[r2SCAN+rVV10] GaTeCl (space group Pnnm): Fröhlich αe = 1.26, large electron polaron binding energy = 28.6 meV
[PBEsol] Ni-Cu-Al compound NiCuAl2 (space group P4/mmm, No. 123): min. optical phonon freq. at Γ (imag. as negative) = 152.5 1/cm, phonon-induced electrical resistivity parallel to the basal plane at 300 K = 5.857 uOhm cm, ρph(300 K) along c = 6.422 uOhm cm, λep = 0.236, electron mean free path (EMFP) at 300 K = 21.75 nm
[r2SCAN] NaScCr2O8 (space group I-4m2): Fröhlich αe = 2.85, large electron polaron binding energy = 171.4 meV, dimensionless Fröhlich parameter α (holes) = 6.61, mode-averaged longitudinal polar-optical phonon energy = 58 meV, high-frequency dielectric constant ε∞ used in the polaron model = 4.14, static dielectric constant ε0 in the Fröhlich polaron model = 14.5
[r2SCAN+rVV10] sodium lithium zinc bromide (NaLiZnBr4) (space group I-4, No. 82): ρ = 3.64 g/cm^3, energy relative to the most stable decomposition products = 37 meV per atom
[r2SCAN+U] radium chromium tantalum oxide (Ra2CrTaO6) (space group Fm-3m, No. 225): ρ = 9.51 g/cm^3, energy relative to the most stable decomposition products = -37 meV per atom
[r2SCAN] cerium nickel silicide (Ce2Ni3Si5) (space group Ibam, No. 72): maximum local magnetic moment = 0.73 μ_B, Js = 0.00 T, magnitude of the spin polarisation P at the Fermi energy = 0.0 %, energy of the lowest non-ferromagnetic order relative to the ferromagnetic state = -11 meV per magnetic atom
[r2SCAN] potassium vanadium tungsten oxide (KVW3O12) (space group P1, No. 1), spin-unpolarized: ρ = 5.21 g/cm^3, energy of cohesion = 6.10 eV atom⁻¹
[r2SCAN] RbCaCl2F (space group P4/mmm): ρ = 2.73 g/cm^3, energy relative to the most stable decomposition products = 46 meV per atom, energy of cohesion = 4.22 eV atom⁻¹
[r2SCAN+rVV10] sodium molybdenum telluride (NaMo3Te9) (space group Cm, No. 8): ΔHf = -0.27 eV atom⁻¹
[r2SCAN] LiGeTaO5 (space group C2/c, No. 15): ρ = 5.64 g/cm^3, energy relative to the most stable decomposition products = 8 meV per atom, energy of cohesion = 5.97 eV atom⁻¹
[LDA] In3P2As (space group I-4m2, No. 119) (remark: doubtful: the gap is so narrow that the bands may be inverted): electron effective mass m* = 0.02 mₑ
[r2SCAN] BaAg2Se2 (space group P-3m1): ρ = 6.35 g/cm^3, energy relative to the most stable decomposition products = 11 meV per atom, energy of cohesion = 3.61 eV atom⁻¹
[r2SCAN+rVV10] potassium lithium phosphide (K2LiP) (space group P63/mmc, No. 194): mean atomic volume = 26.9 Å³/atom
[r2SCAN+rVV10, averaged at 300 K] α-palladium chloride: average effective mass of holes = 2.31 mₑ
[r2SCAN] La-Au-In compound La5Au6In7 (space group Amm2, No. 38): shear modulus = 32 GPa, elastic modulus = 85 GPa
[PBEsol] PbCd3S2Se2 (space group Cm, No. 8): mean atomic volume = 28.5 Å³/atom